According to r²SCAN, orthorhombic Nb6SrO16 (Amm2) has a calculated derivative of the smallest direct gap with respect to ln V of -2.03 eV and a bulk modulus of elasticity of 179 GPa.